Calculated properties

| Compound | Space group | System | Method | Remark | Result |
|---|---|---|---|---|---|
| AgCdCuSiTe4 | I-4 | Pm-on-Cd substitution | r²SCAN+rVV10 with HSE06 band edges | - | unpaired electrons outside 4f shells (charge +1) 0.00; unpaired electrons outside 4f shells (charge 0) 1 |
| BiSbTe3 | R3m | - | HSE06 with spin–orbit coupling | - | undoped Seebeck coefficient with scattering by density of states (300 K) 39 μV/K; undoped Seebeck coefficient with scattering by density of states (600 K) -44 μV/K; undoped Seebeck coefficient with scattering by density of states (900 K) -72 μV/K |
| GdKTe4(100) surface | P4/nbm | 6.7 Å film | r2SCAN meta-GGA | - | surface energy 0.38 J/m2 |
| Ba4O9Pt3 | P1 | - | r²SCAN shifted to the HSE06 gap | - | refractive index at long wavelengths 2.19; electronic permittivity 4.81; refractive index at 589 nm 2.26; birefringence at long wavelengths 0.175; birefringence at 589 nm 0.204; Abbe number 22 |
| AuGa3Ru2 | P4/mmm | - | r2SCAN meta-GGA | - | electrons per atom (filled shells, Ga 4p) 2.1; band centre from the Fermi level (filled shells, Ga 4p) -4.55 eV |
| Fe2LaO6Sn | P1 | at 300 K | r²SCAN+U | - | lattice thermal conductivity within one 100 nm grain (a) 3.0 W/(m K); lattice thermal conductivity within one 100 nm grain (b) 2.8 W/(m K); lattice thermal conductivity within one 100 nm grain (c) 2.5 W/(m K) |
| Al2GaN4Sc | Cm | - | DD-r²SCANH | - | computed band gap 5.15 eV |
| Ca2P2O7 | C2/m | - | BEEF-vdW | without LO-TO splitting | top optical phonon 1051 cm-1 |
| PdTe4 | Pmna | - | r²SCAN+rVV10 | - | net moment 0.00 μB/atom |
| Heusler ScCu2Ga | Fm-3m | (111) surface, ending in Sc over Cu and, on the other side, ending in Cu over Ga | r2SCAN meta-GGA | - | mean surface energy 1.52 J/m²; mean tensile surface stress averaged over directions 3.5 N/m |
| Ag2CdSiTe4 | I-42m | no spin | r²SCAN+rVV10 | - | volume 31.0 Å³/atom |
| AsCa2H2Mn2Sb | P21/m | 2 + 2 superlattice | SevenNet-l3i5 (machine-learned potential) | not the ground state | volume 18.1 Å³/atom |
| AsBaGa | P3m1 | - | r²SCAN+rVV10 | - | mean Bader basin volume (Ba) 28.1 Å³; mean Bader basin volume (Ga) 23.3 Å³; mean Bader basin volume (As) 33.1 Å³ |
| CSn13 | I-4m2 | - | PET-OMat-S (machine-learned potential) | - | bulk modulus 39 GPa |
| C18H20N2Se2 | P-1 | - | r²SCAN+rVV10 | - | distance to the next valence band 0.01 eV |
| Cs3HoSe6Y2 | C2/m | - | DFT (PBEsol) | - | density 5.387 g/cm³; mean distance to the nearest neighbour 3.030 Å; lattice constant a 7.254 Å; lattice constant b 12.56 Å; lattice constant c 8.568 Å; β of the conventional cell 106.4 ° |
| TlAgHfSe3 | P21/m | - | r²SCAN+rVV10 | - | energy above hull 0.0 meV/atom; cohesive energy 4.33 eV/atom; density 8.06 g/cm³; formation energy with spin-orbit coupling -0.912 eV/atom |
| Fe2MgTi4 | I4/mmm | double counting: fixed, bands: r2scan, kelvin: 600 | r²SCAN+DMFT at 600 K with a fixed double counting | - | magnetic ions' share of the states at the poorer edge of the gap by DMFT, taken as 0 if there is no gap or a wide band sets it 0.00 % |
| Ca3GeS4 | Pmm2 | - | r2SCAN meta-GGA | - | computed smallest direct gap 1.359 eV |
| FeNi4Pd | F-43m | - | PBEsol+SOC | - | computed band gap 0.00 eV |
| stannite CoCu2S4Si | - | - | r2SCAN meta-GGA | - | mean on site force constant (Cu) 76 N/m; mean on site force constant (Co) 124 N/m; mean on site force constant (Si) 263 N/m; mean on site force constant (S) 178 N/m |
| zinc-blende CdTe | F-43m | vacancy of Cd next to a vacancy of Cd | HSE06 hybrid DFT | v_Cd–v_Cd(0) can rearrange into a lower defect; the host may rearrange around v_Cd–v_Cd(0); v_Cd–v_Cd can rearrange into a lower defect | binding energy (positive if they attract) (v_Cd(0) + v_Cd(0) → v_Cd–v_Cd(0)) 1.07 eV |
| As4Cu2Sr3 | C2/m | - | r2SCAN meta-GGA | - | sunlight absorbed by an opaque piece 57 %; daylight through a 10 nm film 32 %; width of hyperbolic range 0.00 eV; mean interband ε2 from 800 to 2500 nm 16 |
| B4Mn3MoV2 | Amm2 | - | r²SCAN with spin–orbit coupling | - | orbital moments (spins along b, V) -0.011 μB; orbital moments (spins along a, V) -0.012 μB |
| F2O3TeTi | P21/m | - | HSE06 hybrid DFT | - | computed least direct gap 4.44 eV; computed band gap with spin-orbit coupling 4.42 eV; computed least direct gap with spin-orbit coupling 4.43 eV |
| GaNaO3Rb2 | C2/m | - | r2SCAN meta-GGA | - | mean electron mass 0.39 m_e |
| NaSr2AcF8 | Pmmm | - | r2SCAN meta-GGA | - | mean electron mass 0.53 m_e |
| Ge5Te6 | R-3m | - | r²SCAN+rVV10 | - | mean on site force constant (Ge) 61 N/m; mean on site force constant (Te) 77 N/m |
| In2Al4As5Sb | P3m1 | at 2 GPa | r2SCAN meta-GGA | - | volume 25.0 Å³/atom |
| CaIrSn2 | Cmcm | - | r2SCAN meta-GGA | - | highest mode slope 5.0 cm-1/GPa; highest mode Gruneisen parameter 2.02; least Gruneisen parameter of modes from 50 cm-1 0.8; bulk modulus 82 GPa |
| 3R-molybdenum ditelluride | - | Mo-site vacancy | r²SCAN+rVV10 with HSE06 band edges | further charges may be stable | transition level above valence band (-2/-3) 1.19 eV; transition level below conduction band (-2/-3) 0.06 eV |
| B2Cs2O7Pu | C2/c | - | r2SCAN meta-GGA | - | electron mass (along [101]) 9.7 m_e; electron mass (along b) 26 m_e |